We ran r2SCAN on NdRh2In7 (space group P4/mmm) and found that its cell volume (Z = 1) is 232.7 Å³.
We ran r2SCAN on LiSbO3 (space group Pnna) and found that its cell volume is 216.6 Å³ and its number of atoms in the cell is 20.
When orthorhombic perovskite BaZrS3 is calculated with LDA, the unit-cell volume is 473.6 Å³ and the number of atoms in the cell is 20.
We ran AM05 on Na2SnZrSe2S2 (space group P2/m) and found that its unit cell volume (8 atoms) is 185.7 Å³.
When KSrSb (space group P6_3/mmc) is calculated with LDA, the conventional cell volume (6 atoms) is 196.0 Å³.
We ran r2SCAN+rVV10 on Ba3WP4 (space group Pbca) and found that its unit-cell volume (Z = 8) is 2046 Å³.
When CaGa2 (space group P6/mmm) is calculated with r2SCAN (remark: doubtful: it relaxed to a cell whose proportions differ from the given one's by over 8%), the conventional cell volume (Z = 1) is 68.44 Å³.
We ran rVV10 on Ge4SSe3 (space group Pm) and found that its volume of the unit cell is 194.2 Å³ and its number of formula units Z is 1.
When Fe5Al4Si (space group P4/mmm) is calculated with MACE-MPA-0 (machine-learned potential), the unit cell volume is 113.4 Å³ and the number of formula units Z is 1.
When BiCuSCl2 (space group Cmcm) is calculated with r2SCAN+rVV10, the unit cell volume is 427.2 Å³, the number of formula units Z is 4 and the volume per atom is 21.36 Å³.
When GeAs (space group C2/m) is calculated with r2SCAN+D3(BJ), the cell volume is 191.7 Å³ and the number of formula units Z is 4.
We ran PBE on NbAu (space group Pm-3m) and found that its volume of the conventional unit cell (2 atoms) is 36.31 Å³.